| compound | symmetry | system | theory | result |
|---|---|---|---|---|
| Ni$_{15}$PtGe$_{4}$ | P4/mmm, No. 123 | - | r2SCAN + SOC | orbital moments (spins along a, Pt) 0.167 μB |
| Sc$_{4}$C$_{3}$ | I$\bar{4}$3d, No. 220 | C-site Al (AlC) | r2SCAN with HSE06 band edges | unpaired electrons (charge 0) 1; unpaired electrons (charge -1) 0.00 |